DFT results

rVV10 predicts that trigonal VPt₃Se₄Te₄ in No. 156 (opposite spins on successive (0001) layers) has a net spin moment of 0.0 μB/atom.
r²SCAN+U predicts that orthorhombic GdAlTiO₅ in No. 55 (remark: the magnetic order is undecided) has a net spin moment of 0.0 μB/atom.
r²SCAN+rVV10 predicts that Mg4(BH4)(BO3)2F in C2 has a net spin moment of 0.0 μB/atom.
r²SCAN+U gives rhombohedral SrMn(SeO₄)₂ in No. 148 a net spin moment of 0.4 μB/atom.
r²SCAN+rVV10 predicts that monoclinic Tl₂YbP₂S₇ in No. 12 has a net spin moment of 0.0 μB/atom.
HSE06+D3(BJ) predicts that monoclinic MgVI₄ in No. 12 (parallel spins) has a net spin moment of 0.5 μB/atom.
r2SCAN meta-GGA predicts that tetragonal Ca₅Pd₂Sn in No. 140 has a net spin moment of 0.0 μB/atom.
PBE+U gives cubic perovskite potassium cobalt fluoride (remark: in its own antiferromagnetic order) a net spin moment of 0.0 μB/atom.
r2SCAN meta-GGA gives CrSe in P63/mmc a net spin moment of 2.0 μB/atom.
r²SCAN+U predicts that monoclinic Ga₄VO₈ in No. 12 (remark: the magnetic order is undecided) has a net spin moment of 0.1 μB/atom.
r²SCAN+U gives triclinic Fe₉Ti₇O₂₄ in No. 1 a net spin moment of 0.7 μB/atom.
r2SCAN meta-GGA gives Pd2O3 in C2/m a net spin moment of 0.0 μB/atom.
r2SCAN meta-GGA predicts that hexagonal V₂GaN in No. 194 has a net spin moment of 0.0 μB/atom.
r²SCAN+rVV10 predicts that tetragonal ZnMnAl₄Se₈ in No. 81 has a net spin moment of 0.0 μB/atom.
r²SCAN+U gives monoclinic Ag₂CrF₇ in No. 15 a net spin moment of 0.1 μB/atom.
r²SCAN+U predicts that monoclinic MgFe₂(PO₄)₂ in No. 15 has a net spin moment of 0.3 μB/atom.
BLYP gives cubic Ni₂NbAl in No. 225 a net spin moment of 0.0 μB/atom.
r²SCAN+rVV10 gives triclinic Lu₂SnO₄ in No. 2 a net spin moment of 0.0 μB/atom.
r²SCAN+rVV10 gives trigonal barium zincate (BaZnO₂) in No. 152 a net spin moment of 0.0 μB/atom.
r²SCANh predicts that triclinic Ga₃Al₅O₁₂ in No. 2 has a net spin moment of 0.0 μB/atom.
r2SCAN meta-GGA predicts that monoclinic CaLa₄O₆ in No. 12 has a net spin moment of 0.0 μB/atom.
r2SCAN meta-GGA gives tetragonal Mg₄MnAu₅ in No. 123 a net spin moment of 0.0 μB/atom.
revTPSS predicts that MgAg5 in Cmmm has a net spin moment of 0.0 μB/atom.
r²SCAN+U gives orthorhombic GdY₃V₄O₁₆ in No. 21 (remark: the magnetic order is undecided) a net spin moment of 0.3 μB/atom.